Task: estimate the r²SCAN result for MgAu2F8 (I-4).
Answer: unit cell volume (44 atoms) 602.4 Å³ and volume per atom 13.69 Å³

Q: What does r²SCAN give for Hf12O23 (P1)?
A: The cell volume is 413.7 Å³ and the number of formula units Z is 1.

Task: estimate the r2SCAN+U result for TlFeTeO6 (P-31c).
Answer: cell volume (Z = 2) 220.1 Å³ and volume per atom 12.23 Å³

Task: estimate the GGA-PBEsol result for Ti3B2 (P4/mbm).
Answer: cell volume V (10 atoms) 114.6 Å³ and volume per atom 11.46 Å³

Q: What does r²SCAN give for Li6Al3TaF20 (Cmm2)?
A: The conventional cell volume (Z = 2) is 623.4 Å³.

Q: What does r²SCAN give for Ca2Cu3NiAs4 (P-4m2)?
A: The unit cell volume is 173.0 Å³ and the number of formula units Z is 1.

Task: estimate the GGA-PBEsol result for Ba2LaRh (P4/nmm).
Answer: unit cell volume 317.9 Å³ and number of formula units Z 2

Task: estimate the r²SCAN result for B19 MoIr (Pmma).
Answer: conventional cell volume (Z = 2) 58.90 Å³

Task: estimate the r²SCAN result for rock-salt sodium bromide (Fm-3m).
Answer: unit cell volume (8 atoms) 210.9 Å³ and volume per atom 26.36 Å³

Task: estimate the MACE-MPA-0 (machine-learned potential) result for TiWMn4 (P-3m1).
Answer: unit-cell volume 150.5 Å³ and number of atoms in the cell 12

Q: What does r²SCAN give for ZIS (ZnIn2S4) (P-42m)?
A: The unit cell volume is 168.7 Å³ and the number of atoms in the cell is 7.

Task: estimate the GGA-PBEsol result for GeHgS2 (P-3m1).
Answer: conventional cell volume (4 atoms) 86.85 Å³ and volume per atom 21.71 Å³

Q: What does r²SCAN give for lanthanum hypophosphite (La(H2PO2)3) (P-1)?
A: The volume of the conventional unit cell is 390.1 Å³ and the number of formula units Z is 2.

Task: estimate the r²SCAN result for KTlI2 (C2/m).
Answer: unit cell volume (32 atoms) 1570 Å³

Q: What does GGA-PBE give for In3Al2PAs4 (R3m)?
A: The conventional cell volume (hexagonal axes) is 793.7 Å³ and the number of formula units Z is 3.

Q: What does rigid-ion Morse (force field) give for Zn2SnGeO6 (R3)?
A: The unit cell volume (hexagonal axes, 30 atoms) is 306.4 Å³ and the volume per atom is 10.21 Å³.